CaSrSi2N2 (P21/m) was studied in PBEsol, where its volume of the conventional unit cell equals 194.7 Å³ and its number of atoms in the cell equals 12. Sn2Te5 (C2/m) was studied in r2SCAN, where its conventional cell volume equals 515.8 Å³ and its number of atoms in the cell equals 14.